[r2SCAN] Al3PAsSb (P1, no. 1), neutral vacancy on the aluminum sublattice (site 2 of 6), 48-site supercell: theoretical width of the largest electronic gap close to EF = 0.907 eV, theoretical E_LUMO − E_HOMO = 0.000 eV
[r²SCAN+SOC] Zr3Pt4Sb4 (I-42m), electrons (remark: The undoped crystal's own electrons and holes change the coefficient by 10 μV/K or more up to 10¹⁸ per cm³ at 900 K, and the second set's often at heavier doping and lower temperature too. Those values hang on the gap, and on giving electrons and holes the same relaxation time. HSE06 gives these bands a gap of 1.31 eV): max. power factor/τ (Seebeck magnitude ≥ 100 μV/K, T = 300 K) = 8.3 ×10¹⁰ W/(m K² s)
[DD-RSH-CAM] CaAlTaO5 (C2/c), O vacancy, site 8f at 0.19 0.44 0.91 (remark: further charges may be stable): ε(2+/0) − Ev = 5.33 eV, Ec − ε(2+/0) = 1.94 eV, ε(0/1−) − Ev = 6.20 eV, Ec − ε(0/1−) = 1.07 eV
[HSE06] amorphous aluminum-oxygen (40 at.% Al and 60 at.% O), interstitial nickel atom, average over sites (remark: this method missed its lab check; a learned potential made the glass): vertical charge transition level above the VBM, charge +3 to +2 = 1.40 eV, vertical trap depth below the conduction band edge for q = +3 → +2 = 4.02 eV, vertical charge transition level above the VBM, charge +2 to +1 = 4.06 eV, vertical trap depth below the conduction band edge for q = +2 → +1 = 1.40 eV, vertical charge transition level above the VBM, charge +1 to +2 = 0.87 eV, vertical trap depth below the conduction band edge for q = +1 → +2 = 4.59 eV
[r2SCAN] CaAg6Au6 (Immm): formation enthalpy = -0.19 eV/atom
[r2SCAN] Y3Pd3Al8 (Immm, no. 71): Bader volume averaged over Y sites = 16.1 Å^3, Bader volume averaged over Pd sites = 26.8 Å^3, Bader volume averaged over Al sites = 16.5 Å^3
[PBEsol] (010)-oriented YRhGa surface (Pnma, no. 62), 6.4-Å-thick slab: mean density of states in a window of roughly ±0.2 eV centred on EF = 0.593 states/eV per atom
[PBEsol+U] PbHgTeSe (Cm, no. 8) (remark: doubtful): electron band mass = 0.56 m_e
[r²SCAN+rVV10] amorphous Hf71Al29 oxynitride with 30% N (remark: a learned potential made the glass): electronic dielectric constant εel = 4.93, static dielectric constant = 20.9
[r2SCAN] CaRu2GaP (I4mm, no. 107): bulk modulus K = 114 GPa
[G0W0 from PBEsol] Ca2Ni2Cd (Immm, no. 71), start: PBEsol: electron lifetime at 2 eV (G0W0 on PBEsol) = 5.0 fs, electron inelastic mean free path at 2 eV (G0W0 on top of PBEsol) = 1.8 nm, τh at 2 eV (G₀W₀, PBEsol starting point) = 2.5 fs, hole inelastic mean free path at 2 eV (G0W0 on top of PBEsol) = 0.3 nm, electron inelastic mean free path at 5 eV (G0W0 on top of PBEsol) = 0.4 nm
[r2SCAN] Mg2Rh5GaB2 (P4/mbm, no. 127), Ga 2p core electrons, reference: gallium, in space group 64: binding energy relative to the Fermi level = 1116.02 eV, core-level shift = -0.38 eV, core-level binding energy shift due to initial-state effects = -0.54 eV, final-state contribution to the core-level shift = 0.17 eV
[r2SCAN] Fe0.5Co1.5MnAl (Fm-3m, no. 225), disordered solid solution: mean absolute spin magnetic moment within Co atomic spheres = 1.18 μ_B, mean absolute spin magnetic moment within Fe atomic spheres = 2.70 μ_B, mean absolute spin magnetic moment within Mn atomic spheres = 3.05 μ_B, mean absolute spin magnetic moment within Al atomic spheres = 0.11 μ_B
[HSE06+SOC] K3Nb(O2)4 (I-42m, no. 121), CB electrons: thermopower S with 1e+18 carriers/cm³ at 300 K = -613 μV K⁻¹, thermopower S with 1e+19 carriers/cm³ at 300 K = -415 μV K⁻¹, thermopower S with 1e+20 carriers/cm³ at 300 K = -224 μV K⁻¹, thermopower S with 1e+21 carriers/cm³ at 300 K = -74 μV K⁻¹
[r²SCAN+rVV10 with HSE06 band edges] CuHgSeBr (Pmma), Mg on Cu's site: zero-phonon line (ZPL) for hole capture at q = -1 = 1.31 eV, reorganization energy for hole capture by the q = -1 defect = 0.29 eV, avg. phonon energy (h⁺ capture at q = -1) = 15 meV, Huang–Rhys factor S (lower bound, hole capture, q = -1) = 19.5, classical barrier height Eb for nonradiative h⁺ capture at q = -1 = 0.91 eV, emission peak energy for radiative hole capture in charge state -1 = 1.03 eV
[SG4] Ca4AuZn (P4/mmm): mean density of states in a window of roughly ±0.2 eV centred on EF = 0.883 states/eV per atom
[r2SCAN] Ag3In8Ga (Pm-3m, no. 221): density of electronic states at εF = 0.32 per eV per atom
[r2SCAN] Mg4MnS5 (C2/m): θCW = -48 K
[r2SCAN] (10-1)-oriented Ca2LaSbO6 surface (P2_1/c, no. 14), O termination above O, O and Ca2LaSb: surface relaxation Δz of the outer O atoms (relative to the slab center, outward positive) = -0.34 Å
[r²SCAN+rVV10] I41/a CaZnF4(001) on Fm-3m MnSe(100): ideal work of separation (W_sep) = 0.982 J/m², minimum interfacial distance = 2.10 Å, potential step due to the interface dipole = -0.0101 eV
[r²SCAN+rVV10] ThSb2 (P4/nmm, no. 129): density of electronic states at εF = 0.34 per eV per atom
[r²SCAN+rVV10] GeAs2Se5 (P2_1, no. 4): formation enthalpy = -0.17 eV/atom
[HSE06] NaFe2Mo3O12 (P-1, no. 2): largest sphere-integrated Fe moment magnitude = 4.04 μ_B
[r2SCAN] B11 TiAu (P4/nmm, no. 129), biaxially strained by +1.5% in the (110) plane: optical reflectance for 589 nm light = 58.17 %, refractive index at a wavelength of 589 nm = 3.303, Im(ñ) at 589 nm = 3.615, refractive index at a wavelength of 193 nm = 1.367, Im(ñ) at 193 nm = 2.250
[r2SCAN] KH3Se2O8 (P2_1/c, no. 14): energy spacing of the two uppermost valence bands = 0.00 eV
[r²SCAN+rVV10] C21H15BrOS (P-1, no. 2): formation enthalpy = -0.02 eV/atom
[r²SCAN+rVV10] LaSbTe (Pnma): lanthanum electric field gradient (Vzz) = 2.63 ×10²¹ V/m², asymmetry parameter of the electric field gradient at La = 0.26, La quadrupolar coupling constant CQ (absolute value) = 13.1 MHz, highest La NQR frequency = 2.78 MHz, antimony electric field gradient (Vzz) = -46.4 ×10²¹ V/m²
[r2SCAN] Ti4MnRh (P4/mmm, no. 123): real relative permittivity (n² − k²) at 633 nm = 0.46, Im(ε) at 633 nm = 29
[r2SCAN] Nb2W2Mo3 (C2/m, no. 12): (ρλ)_max (worst transport axis) = 9.94 ×10⁻¹⁶ Ω m²
[r2SCAN] NiCu5Au4 (P4/mmm): N(EF) with SOC = 0.32 per eV per atom
[r²SCAN+rVV10] Au3SnSb (P2_1/m, no. 11): tin electric field gradient (Vzz) = -7.16 ×10²¹ V/m², asymmetry parameter of the electric field gradient at Sn = 0.85, antimony electric field gradient (Vzz) = -17.8 ×10²¹ V/m², asymmetry parameter of the electric field gradient at Sb = 0.81, Sb quadrupolar coupling constant CQ (absolute value) = 234 MHz, highest Sb NQR frequency = 63.7 MHz
[r2SCAN] double perovskite Sr2YBiO6: highest infrared-active longitudinal optical mode frequency = 646 cm-1